formula; symmetry; theory; result
Bi₂Ca₂PSc₂; I4/mmm; r²SCAN+rVV10; "nearest-neighbour Sc–P distance 2.45 Å; nearest-neighbour Ca–P distance 2.79 Å; nearest-neighbour Ca–Bi distance 3.21 Å"
Sr₅Te₆Y; C2/m; r²SCAN+rVV10; "nearest-neighbour Y–Te distance 3.15 Å; nearest-neighbour Sr–Te distance 3.27 Å"
Rb3CdPu2O9; Cm; r2SCAN; "nearest-neighbour Pu–O distance 1.92 Å; nearest-neighbour Cd–O distance 2.22 Å; nearest-neighbour Rb–O distance 2.94 Å"
FeNiPd4; C2/m; r2SCAN; "nearest-neighbour Ni–Pd distance 2.57 Å; nearest-neighbour Fe–Pd distance 2.58 Å"
Cu₂Te₃V; C2/m; r2SCAN; "nearest-neighbour Cu–Te distance 2.51 Å; nearest-neighbour V–Te distance 2.67 Å"
As₂Ba₅Bi; I4/mcm; r²SCAN+rVV10; "nearest-neighbour Ba–As distance 3.21 Å; nearest-neighbour Ba–Bi distance 3.87 Å"
CCa₂InIr; P4/mmm; r2SCAN; "nearest-neighbour Ir–C distance 1.94 Å; nearest-neighbour Ca–C distance 2.57 Å; nearest-neighbour Ca–In distance 3.22 Å"
Ag₂BaF₈; I422; r2SCAN; "nearest-neighbour Ag–F distance 1.92 Å; nearest-neighbour Ba–F distance 2.68 Å"
InNpO₈Pb₂; Cmmm; r2SCAN; "nearest-neighbour Np–O distance 2.07 Å; nearest-neighbour In–O distance 2.11 Å; nearest-neighbour Pb–O distance 2.18 Å"
AlBaPdZn; R3m; r2SCAN; "nearest-neighbour Pd–Al distance 2.55 Å; nearest-neighbour Pd–Zn distance 2.59 Å; nearest-neighbour Ba–Zn distance 3.39 Å"
CoO₈PbSe₂; C2/m; r²SCAN+U; "nearest-neighbour Se–O distance 1.63 Å; nearest-neighbour Co–O distance 2.01 Å; nearest-neighbour Pb–O distance 2.60 Å"
Au₅CaGa₂Y; P4/mmm; r2SCAN; "distance between nearest gallium atoms 2.41 Å; nearest-neighbour Au–Ga distance 2.54 Å; distance between nearest gold atoms 3.03 Å; nearest-neighbour Ca–Au distance 3.03 Å; nearest-neighbour Y–Au distance 3.29 Å"
RuSiY; Pnma; r2SCAN; "nearest-neighbour Ru–Si distance 2.44 Å; nearest-neighbour Y–Ru distance 2.93 Å"
CuI₆Tc; C2/m; r²SCAN+rVV10; "nearest-neighbour Cu–I distance 2.65 Å; nearest-neighbour Tc–I distance 2.70 Å"
Ag₂HfSc₃; P4/mmm; r2SCAN; "nearest-neighbour Sc–Ag distance 2.94 Å; nearest-neighbour Sc–Hf distance 3.18 Å"
NaO₈PmS₂; P2₁/m; r2SCAN; "nearest-neighbour S–O distance 1.45 Å; nearest-neighbour Na–O distance 2.35 Å; nearest-neighbour Pm–O distance 2.35 Å"